Calculated properties

cubic lutetium oxyhydride (space group F-43m); r²SCAN+SOC; valence-band spin-splitting energy 14 meV; spin-orbit-induced spin splitting in the conduction band 2 meV
orthorhombic O3 Ti1 Tl2 (space group Pnma), at 300 K; DFT (r2SCAN); median free path ℓ of the phonons that carry heat 4.5 nm; median group velocity of heat-carrying phonons 1.2 km s⁻¹; τ_median of heat-conducting phonons 5.9 ps
monoclinic F7 Sc1 Sr2 (space group P21/c); hybrid DFT (HSE06); computed energy band gap 9.01 eV
Mg7ZnIn12 (space group P-1); DFT (r2SCAN); ⟨V_Bader⟩(Mg) 7.7 Å^3; ⟨V_Bader⟩(Zn) 37.6 Å^3; ⟨V_Bader⟩(In) 33.2 Å^3
tetragonal Li1 O1 Se1 Y1 (space group P4/nmm); DFT (r2SCAN); electron mass m* in the basal (ab) plane 1.1 m_0; me* along c 1.1 m_0
monoclinic As1 N1 O1 (space group Cc), on the lattice of PNO; PET-MAD-S 1.6 (machine-learned potential); frequency of the lowest Γ-point optical mode (negative values denote imaginary frequencies) 220.5 cm-1
η-Ti3N2; DFT (r2SCAN); colour parameter L* 80; colour parameter a* -1; CIE b* 6; C*ab 6
monoclinic Ba2 Np1 S6 Sc1 (space group P21/c); r²SCAN+rVV10 shifted to the HSE06 gap; computed absorption threshold measured from the band-gap energy 0.10 eV; energy at which direct absorption first reaches 10 per micrometre 2.02 eV; direct absorption coefficient at 589 nm 16 per μm; theoretical maximum power conversion efficiency of a 0.5 μm thick solar cell from direct absorption 27.6 %
cubic V3Si(100)/β-Mn-type Mo3Al2C(100); r²SCAN+rVV10; work of separation per unit area 5.25 J m-2; minimum distance across the interface d_min 2.00 angstrom; interfacial contact potential -0.39 eV
CsAg(NO3)2 (space group C2/m); hybrid DFT (HSE06); computed lowest direct bandgap 4.51 eV
Ba2NbO3N (space group Cmcm); r²SCAN shifted to the HSE06 gap; computed absorption threshold measured from the band-gap energy 0.00 eV; energy at which direct absorption first reaches 10 per micrometre 3.52 eV; direct absorption coefficient at 589 nm 3.6 per μm; theoretical maximum power conversion efficiency of a 0.5 μm thick solar cell from direct absorption 31.5 %
Ta3CoNi2Si3 (space group P3m1); hybrid DFT (HSE06) (remark: doubtful: the average over energy may be far from the value at the Fermi level itself, and can even change the other way); electronic density of states near the Fermi level (within about 0.2 eV) 0.244 states/eV per atom
tetragonal Be4 P3 Rb1 (space group P4/mmm); r²SCAN shifted to the HSE06 gap; computed absorption threshold measured from the band-gap energy 0.25 eV; energy at which direct absorption first reaches 10 per micrometre 3.96 eV; direct absorption coefficient at 589 nm 3.0 per μm; theoretical maximum power conversion efficiency of a 0.5 μm thick solar cell from direct absorption 23.0 %
orthorhombic Hf1 Rh1 Zn2 (space group Pmmn); DFT (r2SCAN); distance between the nearest rhodium and zinc atoms 2.64 angstrom; distance between the nearest hafnium and rhodium atoms 2.69 angstrom
monoclinic Cd1 In1 Li1 Se3 (space group Cm); r²SCAN+rVV10 with independent particles and HSE06's gap, at long wavelengths; static birefringence Δn (IPA) 0.032; n(0) (IPA) 2.39
monoclinic Ag1 P3 S6 (space group P2/c); r²SCAN+rVV10; electron density-of-states effective mass 2.6 m_0; effective density of states in the conduction band at room temperature 1.1e+20 cm^-3; energy separation between the two lowest conduction bands 0.01 eV; hole mass 1.3 m_0; density of states effective mass of holes 2.3 m_0; valence band effective density of states Nv at room temperature 8.5e+19 cm^-3
hexagonal beryllium oxide (space group P63/m); DFT (r2SCAN); elastic modulus c11 302 GPa; elastic modulus c12 112 GPa; elastic modulus c13 106 GPa; elastic modulus c33 384 GPa; elastic modulus c44 109 GPa
Ca6RhAg2 (space group P-62m); DFT (r2SCAN); elastic modulus c11 50.8 GPa; elastic modulus c12 22.7 GPa; elastic modulus c13 29.1 GPa; elastic modulus c33 51.9 GPa; elastic modulus c44 23.4 GPa
hexagonal Ge2 Pt1 Rh1 Zn4 (space group P-6m2); DFT (r2SCAN); ρλ along the worst axis 83.1 ×10⁻¹⁶ Ω m²
tetragonal Mn5 Ta4 Ti1 (space group P4/mmm); vdW-DF2; electronic density of states near the Fermi level (within about 0.2 eV) 0.546 states/eV per atom
tetragonal B2 Ga1 La2 N2 Ni1 (space group P-4m2); DFT (r2SCAN); mass per unit volume 6.927 g/cm3; mean nearest-neighbour distance 1.935 angstrom; lattice parameter a 3.704 angstrom; unit-cell edge length c 7.963 angstrom; average Ga-site bond length (4 nearest neighbors) 2.277 angstrom
tetragonal O6 Sn1 Ti1 Zr1 (space group P42nm); DFT (r2SCAN); conduction-band effective mass 1.40 m_0
tetragonal Mo1 Rh1 Zr2 (space group P4/mmm); DFT (r2SCAN); mass per unit volume 8.758 g/cm3; mean nearest-neighbour distance 2.862 angstrom; lattice parameter a 3.306 angstrom; unit-cell edge length c 6.614 angstrom; average Rh-site bond length (14 nearest neighbors) 3.055 angstrom
monoclinic Cs3 Ga2 S4 (space group C2/c); r²SCAN+rVV10; ωp 1.86 eV; rms Fermi velocity ⟨v_F²⟩^(1/2) 4.88 ×10⁵ m/s; λ × ρ0 71.9 ×10⁻¹⁶ Ω m²; plasma frequency along the direction where it is lowest 0.31 eV; ωp,max 3.17 eV; ρ × λ (best axis) 24.8 ×10⁻¹⁶ Ω m²
Ta3Ru (space group Pm-3n), neutral Ta vacancy, 32-atom cell; PBEsol+DMFT; maximum dynamically screened moment of a d shell in the paramagnetic state 0.064 μ_B; largest instantaneous d-shell magnetic moment 1.550 μ_B
monoclinic Br2 Cl4 Cs2 Tc1 (space group C2/m); r²SCAN+rVV10 shifted to the HSE06 gap; RI at 589 nm (along b) 1.99; 589 nm refractive index for polarization 31° off the c-axis 1.99; refractive index at 589 nm for light polarized at 30° to a 2.12
monoclinic Mg2 O8 V3 (space group C2/m), (100) slab, 9.8 Å film; DFT-PBEsol; largest local spin magnetic moment μ_spin 0.776 μ_B
BiAsSe3 (space group P21/m); r²SCAN+rVV10; VB1–VB2 splitting 0.53 eV
monoclinic Ge1 Ir1 Se1 (space group P21), at 300 K; DFT (r2SCAN); κL ∥ a (within one 100 nm grain) 7.9 W/m-K; grain-interior phonon thermal conductivity parallel to b at 100 nm grain size 8.9 W/m-K; lattice thermal conductivity along the c axis within a single 100 nm grain 8.5 W/m-K
tetragonal Ag2 Cd1 Sn1 Te4 (space group I-42m); HSE06+SOC; a-axis electrical conductivity per relaxation time σ/τ of the undoped material at room temperature 0.00045 ×10¹⁸ per Ω m s; a-axis electrical conductivity per relaxation time σ/τ of the undoped material at 600 K 0.053 ×10¹⁸ per Ω m s; a-axis electrical conductivity per relaxation time σ/τ of the undoped material at 900 K 0.34 ×10¹⁸ per Ω m s; c-axis electrical conductivity per relaxation time σ/τ of the undoped material at room temperature 0.00045 ×10¹⁸ per Ω m s; c-axis electrical conductivity per relaxation time σ/τ of the undoped material at 600 K 0.053 ×10¹⁸ per Ω m s; c-axis electrical conductivity per relaxation time σ/τ of the undoped material at 900 K 0.32 ×10¹⁸ per Ω m s
NaCl-type barium oxide, substitutional N impurity at the O site, in the growth that favours it most; r²SCAN with HSE06 band edges; formation energy (charge 0, Fermi level at VBM) 1.24 eV; formation energy (charge -1, Fermi level at VBM) 3.44 eV
orthorhombic Cu1 Hf6 Zn5 (space group Immm), (001) slab, 20.7 Å film; hybrid DFT (HSE06) (remark: doubtful: it includes the strain energy of another functional's geometry); γ_surf 1.90 J m-2